r2SCAN shifted to the HSE06 gap run on Ag₂TeO₅ (space group Cc) finished: refractive index along the b axis at 589 nm = 2.18, refractive index at 589 nm at 21° to the c axis = 1.77, n(589 nm) at 53° from the a axis = 2.90
r2SCAN+rVV10 run on Sc₂BiSe (space group R3̄m) finished: G-modulus = 46 GPa, modulus of elasticity = 115 GPa
r2SCAN with HSE06 band edges run on ZrNi₂Ga/In₂AsP(110) interface (remark: this method failed its lab check) finished: Φ_Bn = -0.16 eV, Φ_Bp = 0.91 eV
HSE06 + SOC run on K2Pb2Ge2O7 (space group P-3), holes finished: thermoelectric power at 600 K and a carrier density of 1e+18 cm⁻³ = 744 μV K⁻¹, thermoelectric power at 600 K and a carrier density of 1e+19 cm⁻³ = 545 μV K⁻¹, thermoelectric power at 600 K and a carrier density of 1e+20 cm⁻³ = 347 μV K⁻¹, thermoelectric power at 600 K and a carrier density of 1e+21 cm⁻³ = 151 μV K⁻¹
DFT-r2SCAN run on ScCoCuSi₂ (space group I4̄m2) finished: G-modulus = 81.0 GPa, modulus of elasticity = 204 GPa, negative ratio of transverse to axial strain = 0.26, mass density = 5.27 g/cm^3, bulk modulus = 139 GPa, A^U = 0.10
r2SCAN+rVV10 run on ilmenite-type magnesium metagermanate finished: mass density = 5.00 g/cm^3, E_coh = 5.29 eV per atom; vs measured: density = 4.97 g/cm³ (ilmenite)
r2SCAN+U run on KMnCl₃ (potassium manganese trichloride) (space group P4/mbm) finished: density of states effective mass for electrons = 1.7 m0, electron effective density of states (Nc) at 300 K = 5.4e+19 per cm³, gap to the next-higher conduction band in the same spin channel = 0.00 eV, effective mass of a hole (m*_h) = 6.1 m0, hole DOS mass m_dh = 14 m0, effective density of states at the valence band edge at 300 K = 1.4e+21 per cm³
r2SCAN with HSE06 band edges run on La2(SeO3)3 (space group Pnma), F on O's site, site 4c at 0.16 0.25 0.07 finished: 300 K emission peak width (FWHM) for capture of a CBM electron by the 0 charge state = 0.65 eV
r2SCAN+rVV10 run on K₃GdAs₂S₈ (space group C2/c), (0 1 0) surface, a half layer of K termination above KS₂ finished: shift of the outer K atoms toward the vacuum, relative to the slab midplane = -0.58 Å
HSE06 + SOC run on MgGaAlTe₄ (space group I4̄) finished: intrinsic Seebeck coefficient at 900 K with DOS scattering = -930 μV K⁻¹
r2SCAN+rVV10 run on Y₂InTe₄ (space group Fd3̄m) finished: imaginary part of the dielectric constant due to interband transitions at 3 eV = 11, imaginary part of the dielectric constant due to interband transitions at 5 eV = 9.1
DFT-r2SCAN run on KMnO₄ (permanganate of potash) (space group Pnma) finished: elastic tensor component C44 = 1.8 GPa, elastic tensor component C55 = 13.4 GPa, elastic tensor component C66 = 7.9 GPa
DFT-r2SCAN run on Sr₃Ag₄Ga₂ (space group C2/m) finished: calculated E_gap = 0.00 eV
DFT-r2SCAN run on LaRh₃O₆ (space group Pnma) finished: V/N = 11.8 Å3/atom
r2SCAN+rVV10 run on NaPbBiBr6 (space group P-31c) finished: average net Bader charge per Na atom = 0.88 e, average net Bader charge per Pb atom = 1.21 e, average net Bader charge per Bi atom = 1.54 e, average net Bader charge per Br atom = -0.61 e
DFT-r2SCAN run on Sc₆Co₅Al (space group Immm) finished: V/N = 16.4 Å3/atom
DFT-r2SCAN run on NbV₂C (space group Cmcm) finished: calculated E_gap = 0.00 eV
AMSET without the carriers' screening of phonons (r2SCAN's bands fitted to HSE06's, with spin-orbit coupling) run on Ba₄As₂Se (space group I4̄2d), temperature: 600, bands: hse06, carriers: holes, doping: 19 finished: hole mobility at 600 K (AMSET) = 4 cm²/Vs, AMSET-calculated p-type mobility at 600 K along the axis with the second-highest mobility = 4 cm²/Vs, ratio of POP to total scattering rate for holes in the pristine crystal at T = 600 K = 99 %, Fröhlich scattering rate for holes in the pristine material at 600 K = 359.0 per ps, AMSET-calculated mobility at 600 K for a hole concentration of 10¹⁹ cm⁻³ = 4 cm²/Vs, p-type conductivity at p = 10¹⁹ cm⁻³ and 600 K (AMSET) = 6 S/cm
MS-PBEl run on La₃MnFeSb₃O₁₄ (space group R3̄m) finished: density of states within about 0.4 eV of the Fermi energy = 0.168 states/eV per atom, electron spin polarization in an energy window around E_F = -53.08 %, largest atomic spin magnetic moment = 4.523 μ_B
DFT-r2SCAN run on RbNaSnF₆ (space group Pbcn) finished: electron effective mass = 0.69 m0
r2SCAN+rVV10 run on Cs₃Ca₂I₇ (space group I4/mmm) finished: Cs 5p orbital occupancy per atom = 6.0, Cs 5p-band center vs. VBM (occupied states) = -7.37 eV, I 5p orbital occupancy per atom = 5.7, I 5p-band center vs. VBM (occupied states) = -1.08 eV
DFT-HSE06 run on β-gallium sesquiselenide (space group Cc) finished: calculated E_gap = 2.14 eV; vs measured: band gap = 2.04 eV (β, 77 K, indirect, electroabsorption)
DFT-HSE06 run on SrHfO₃ (strontium hafnium oxide) (space group R3̄c) finished: high-frequency relative permittivity = 3.88, refraction index = 1.97, birefringence = 0.023, reflectance R (hν < E_g) = 0.107, optical polarizability = 8.01 Å³ per formula unit
r2SCAN with HSE06 band edges run on BaSiF₆ (barium fluosilicate) (space group R3̄m), Cr replacing Si, under the most favorable growth conditions for the defect finished: formation energy at the VBM for charge state +2 = -2.08 eV, formation energy at the VBM for charge state +1 = -1.87 eV, formation energy at the VBM for charge state -1 = 3.82 eV, formation energy at the VBM for charge state -2 = 12.69 eV, formation energy at the VBM for charge state -3 = 23.63 eV